Computed values

O4 Rb1 Ti1 Y1 [I4mm] was studied in DFT (PBEsol), where its unit cell volume equals 217.7 Å³ and its number of atoms in the cell equals 14.

Within DFT (PBE), willemite-II Si3N4 [I-43d] is found to have a unit cell volume (Z = 4) of 276.3 Å³.